First-principles data

Q: What does r2SCAN+rVV10 give for the Be-Ni-Zn compound Be$_{6}$NiZn (R-3m)?
A: The unit cell volume (hexagonal axes) is 211.9 Å³, the number of formula units Z is 3 and the volume per atom is 8.829 Å³.

Q: What does r2SCAN give for Cu2Mn2SiTe5 (C2)?
A: The unit cell volume (20 atoms) is 559.2 Å³ and the volume per atom is 27.96 Å³.

Q: What does MACE-MPA-0+D3(BJ) (machine-learned potential) give for Zr$_{2}$PbSiO$_{8}$ (I-4m2)?
A: The unit cell volume is 305.8 Å³ and the number of formula units Z is 2.

Q: What does r2SCAN+U give for strontium lutetium uranium oxide (Sr$_{2}$LuUO$_{6}$) (Fm-3m)?
A: The unit cell volume is 629.2 Å³ and the number of atoms in the cell is 40.

Task: estimate the SevenNet-0 (machine-learned potential) result for Ca$_{2}$Rh$_{6}$GaSnGe$_{2}$ (P-6m2).
Answer: unit cell volume 219.7 Å³ and number of formula units Z 1

Q: What does r2SCAN give for Cu$_{2}$Cd$_{3}$HgGa$_{2}$Se$_{8}$ (C2)?
A: The unit cell volume (32 atoms) is 809.5 Å³ and the volume per atom is 25.30 Å³.

Task: estimate the GFN1-xTB (tight binding) result for B$_{3}$N$_{2}$As (I-4m2).
Answer: unit cell volume (12 atoms) 99.00 Å³

Q: What does revPBE give for rock-salt InAs?
A: The unit cell volume is 198.0 Å³ and the number of formula units Z is 4.

Q: What does r2SCANh give for Sr$_{24}$GaSb$_{8}$O$_{3}$(BO$_{3}$)$_{7}$ (P-6m2)?
A: The unit cell volume (Z = 1) is 1370 Å³.

Task: estimate the PBEsol result for La4PtSeS2 (Imma).
Answer: unit cell volume 828.2 Å³, number of formula units Z 4 and volume per atom 25.88 Å³

Task: estimate the r2SCAN result for palladium aluminum germanide (Pd$_{7}$AlGe$_{2}$) (I4/mmm).
Answer: unit cell volume 312.0 Å³ and number of formula units Z 2

Task: estimate the rev-vdW-DF2 result for NbW$_{3}$Se$_{6}$Te$_{2}$ (P-6m2).
Answer: unit cell volume (12 atoms) 263.3 Å³

Q: What does r2SCAN give for low-temperature LaIr$_{2}$Si$_{2}$?
A: The unit cell volume is 181.3 Å³ and the number of formula units Z is 2.

Q: What does r2SCAN give for BaSiO$_{3}$ (P2$_{1}$/c)?
A: The unit cell volume (40 atoms) is 617.6 Å³ and the volume per atom is 15.44 Å³.

Task: estimate the revPBE+D3 result for the Pr-Pt compound PrPt$_{2}$ (Fd-3m).
Answer: unit cell volume (24 atoms) 459.1 Å³ and volume per atom 19.13 Å³

Task: estimate the r2SCAN+rVV10 result for silver bismuth selenide (AgBiSe$_{2}$) (P-3m1).
Answer: unit cell volume 99.04 Å³ and number of formula units Z 1

Task: estimate the PBE result for indium gallium arsenide (InGa$_{3}$As$_{4}$) (Cm).
Answer: unit cell volume 403.5 Å³ and number of formula units Z 2

Q: What does HSE03+SOC give for MgSc2Au (P4/mmm)?
A: The unit cell volume (Z = 1) is 84.34 Å³.

Task: estimate the SevenNet-l3i5 (machine-learned potential) result for yttrium gallium oxide (YGa$_{3}$O$_{6}$) (R3).
Answer: unit cell volume (hexagonal axes, Z = 3) 333.7 Å³

Task: estimate the SevenNet-0 (machine-learned potential) result for MnFeCo6Ni6 (P-6).
Answer: unit cell volume (Z = 1) 153.3 Å³ and volume per atom 10.95 Å³

Q: What does LDA give for Sn2H3Br (Cmcm)?
A: The unit cell volume is 411.3 Å³, the number of formula units Z is 4 and the volume per atom is 17.14 Å³.

Q: What does r2SCAN give for chromium tungsten antimonide (Cr$_{3}$WSb$_{8}$) (P422)?
A: The unit cell volume is 262.2 Å³ and the number of formula units Z is 1.

Q: What does PBEsol give for Hf4Tl3 (P6/mmm)?
A: The unit cell volume (Z = 1) is 151.8 Å³ and the volume per atom is 21.68 Å³.

Q: What does LDA give for Sn$_{5}$C$_{4}$Ge (I-4)?
A: The unit cell volume is 343.0 Å³ and the number of formula units Z is 2.

Task: estimate the PET-OMAD-S+D3(BJ) (machine-learned potential) result for monoclinic GaAlO3 (C2/m).
Answer: unit cell volume (20 atoms) 194.8 Å³

Task: estimate the rVV10 result for Bi2Sb2SeSTe4 (P2/m).
Answer: unit cell volume 324.9 Å³ and number of formula units Z 1

Task: estimate the rVV10 result for 1T-SnS$_{2}$.
Answer: unit cell volume (3 atoms) 70.76 Å³ and volume per atom 23.59 Å³

Q: What does SevenNet-0 (machine-learned potential) give for cesium sodium ytterbium iodide (Cs$_{2}$NaYbI$_{6}$) (Fm-3m)?
A: The unit cell volume (40 atoms) is 1941 Å³.

Task: estimate the r2SCAN result for the Th-Fe-Ni compound ThFe$_{2}$Ni$_{3}$ (P6/mmm).
Answer: unit cell volume (Z = 1) 87.00 Å³

Q: What does PBEsol give for Pt$_{2}$Ru$_{2}$GeSi$_{3}$ (Pm)?
A: The unit cell volume (8 atoms) is 115.8 Å³.

Task: estimate the r2SCAN result for NbP (I41md).
Answer: unit cell volume 127.7 Å³, number of atoms in the cell 8 and volume per atom 15.96 Å³

Task: estimate the r2SCAN result for radium gold oxide (RaAuO$_{2}$) (C2/m).
Answer: unit cell volume (Z = 4) 307.8 Å³